First-principles data

When Sn3Pb2S2Se3 in Imm2 is calculated with DFT-LDA (remark: doubtful: it includes the strain energy of another functional's geometry), the energy relative to the composition-weighted average of Pb5S2Se3 and Sn5S2Se3 in their Immm forms is 11.25 meV atom⁻¹.